Simulation summary

- Au3Bi5Sb (space group P31m, No. 157): r2SCAN+rVV10 incompressibility 56 GPa
- Cs2Be2S3 (space group C2/c): r2SCAN+rVV10 incompressibility 19 GPa